Calculations on Cr2ZrTe4 [C2/m, monoclinic] with r2SCAN+rVV10 yield a modulus of rigidity of 32.6 GPa, an E-modulus of 81.8 GPa, a Poisson's coefficient ν of 0.25, a volumetric mass density of 6.37 g cm⁻³, a modulus of hydrostatic compression of 55.4 GPa and an AU of 0.23.
With r2SCAN meta-GGA, we obtain for the (100) face of CrWN2 [Amm2, orthorhombic] (terminated by half a plane of N, with W beneath and, on the other side, terminated by half a plane of N, with Cr beneath) an average surface formation energy of 2.74 J m-2 and an average isotropic surface stress (positive = tensile) of 3.4 N/m.
With r2SCAN meta-GGA, we obtain for Ti4Be5Si3 [Amm2, orthorhombic] a volumetric mass density of 3.79 g cm⁻³, a signed distance to the hull of all other phases (positive above) of 41 meV per atom, an energy of cohesion of 4.81 eV atom⁻¹ and an electronic DOS g(EF) of 0.45 per eV per atom.
With r2SCAN meta-GGA, we obtain for Ti2WC3 [P-3m1, trigonal] a modulus of rigidity of 220 GPa and an E-modulus of 532 GPa.
With DFT (PBEsol), we obtain for NiRhF6 [R-3, rhombohedral] (on the lattice of ZnRhF6) a N(E) within ~0.2 eV of EF of 0.723 states/eV per atom, an electron spin polarization in an energy window around EF of -73.20 % and a maximum site-projected spin moment of 1.739 Bohr magnetons.
Calculations on La2Ru3RhSi4 [P-4m2, tetragonal] with r2SCAN meta-GGA yield a formation energy of -1.00 eV atom⁻¹.
Calculations on Ru7Co [Fm-3m, cubic] (-0.8% biaxial strain in the (001) plane) with r2SCAN meta-GGA yield a N(E) within ~0.2 eV of EF of 1.007 states/eV per atom, an elastic strain energy of 2.873 meV per atom and a half-trace of the in-plane stress tensor (compression negative) of -4.499 GPa.
With r2SCAN meta-GGA, we obtain for Pd5Bi2Sb2 [C2/m] an ε″ (interband, 0.5 eV) of 90, an ε″ (interband, 0.75 eV) of 62, an ε″ (interband, 1 eV) of 44, an ε″ (interband, 1.25 eV) of 31, an ε″ (interband, 1.5 eV) of 25 and an ε″ (interband, 2 eV) of 21.
With r2SCAN with HSE06 band edges, we obtain for the Y_Ca defect in CaY2ZrO6 [R3, rhombohedral] a donor level (0/+) above Ev of 5.34 eV and a donor ionization energy (0/+) of 0.89 eV.
With r2SCAN meta-GGA, we obtain for interstitial H in theta-Al2O3 [C2/m] a metastable donor level (0/+) above Ev of 4.41 eV and a metastable acceptor ionization energy (−/0) of 2.51 eV.
With r2SCAN+rVV10, we obtain for Ba2Ca2BiSbS [I4mm, tetragonal] a mh* (ab plane) of 0.39 m0 and a mh* along c of 0.68 m0.
With r2SCAN+rVV10, we obtain for the (10-10) face of BaMnP2Se8 [P-3, trigonal] (15.8 Å film) a maximum site-projected spin moment of 3.500 Bohr magnetons.
Calculations on Hf6PtSb2 [P-62m, hexagonal] with r2SCAN meta-GGA yield a volume-normalised absorption cross-section of a small spherical particle in water over 400–700 nm of 14 μm²/μm³ and a volume-normalised absorption cross-section of a small spherical particle in water over 700–1350 nm of 4.2 μm²/μm³.
With r2SCAN meta-GGA, we obtain for RbSb(SO4)F2 [Pna21, orthorhombic] an average self-force constant of Rb of 29 N/m, an average self-force constant of Sb of 309 N/m, an average self-force constant of S of 1195 N/m, an average self-force constant of O of 337 N/m and an average self-force constant of F of 125 N/m.
With HSE06 hybrid DFT, we obtain for Hf3Pd2Al3 [P-62m, hexagonal] (-3% uniaxial strain along [1-100]) a calculated Eg of 0.00 eV.
With r2SCAN meta-GGA, we obtain for LaPd2Al3 [Cmcm, orthorhombic] an average Bader volume of La of 24.1 Å³, an average Bader volume of Pd of 26.9 Å³ and an average Bader volume of Al of 12.0 Å³.
Calculations on Ba4AuIn [C2/c, monoclinic] with r2SCAN meta-GGA yield a d(log moment)/d(log volume) of -2.46 and a modulus of hydrostatic compression of 13.2 GPa.
Calculations on CsRbNiCl5 [Imm2, orthorhombic] with HSE06 hybrid DFT yield a net spin moment of 0.12 Bohr magnetons per atom.
Calculations on SrTcO3 [Pm-3m] with HSE06 hybrid DFT yield a calculated Eg of 2.87 eV.
Calculations on Ca5Pd2Au [I4/mcm] with r2SCAN meta-GGA yield a real part of the dielectric constant at a wavelength of 633 nm of -8.8 and an imaginary part of the dielectric function at 633 nm of 12.
Calculations on the (110) face of Sr2CoTaO6 [Fm-3m, cubic] (terminated by half a plane of O, with Sr2CoTaO2 beneath) with r2SCAN+U yield a position of filled surface states above the valence band edge of 0.99 eV, an energy of the lowest unoccupied surface state below the CBM of 0.17 eV and a scalar surface stress ½ Tr f (positive if tensile) of 0.5 N/m.
Calculations on the (11-20) face of Ag3Cu2Al3 [P3m1, trigonal] (4.3 Å film) with EAM (force field) yield a surface energy σ of 1.26 J m-2.
With DFT (PBEsol), we obtain for tetragonal zircon BiVO4 [I41/amd] (+1.6% biaxial strain in the (001) plane, other dimensions held) a lowest zone-center optical phonon frequency (negative if imaginary) of 57.74 cm^-1, an average high-frequency dielectric constant of 5.674, a long-wavelength index of refraction (isotropic average) of 2.382 and a birefringence n∥ − n⊥ relative to the optic axis of 0.374. Measurements on unstrained BiVO4 (phase not stated) find a refractive index of 2.45 (single crystal, at 670 nm, mean refractive index).
Calculations on La4Ni2Al5 [P2/m, monoclinic] with r2SCAN meta-GGA yield a stiffness coefficient c11 of 88.9 GPa, a stiffness coefficient c12 of 54.8 GPa, a stiffness coefficient c13 of 44.1 GPa, a stiffness coefficient c22 of 57.5 GPa, a stiffness coefficient c23 of 53.0 GPa and a stiffness coefficient c33 of 92.7 GPa.